Computed values

orthorhombic Nb4Co3Rh (#42) by DFT (PBEsol) -> cell volume V 453.3 Å³, number of formula units Z 4
rhombohedral La5Ni3Ga2Si3BrF (#160) by r2SCAN+rVV10 -> cell volume V (hexagonal axes) 986.9 Å³, number of atoms in the cell 45
La2RhPt3Ga4 (P-4m2) by r2SCAN meta-GGA -> cell volume V (10 atoms) 192.7 Å³, volume per atom 19.27 Å³
WC-type HfS (P-6m2) by DFT (PBEsol) -> cell volume V (2 atoms) 33.17 Å³
cubic V6GaNi (#200) by r2SCAN meta-GGA -> cell volume V (8 atoms) 103.9 Å³
tetragonal TiRuCu2 (#123) by LAK -> cell volume V (4 atoms) 54.08 Å³
monoclinic TlSnF7 (#4) by r2SCAN+rVV10 -> cell volume V (18 atoms) 248.0 Å³
orthorhombic Pb2HgSSe2 (#36) by MACE-MPA-0 (machine-learned potential) -> cell volume V 699.9 Å³, number of atoms in the cell 24